Computed values

GaSCl in Amm2 | r2SCAN+D4 | conventional cell volume (Z = 2): 155.5 Å³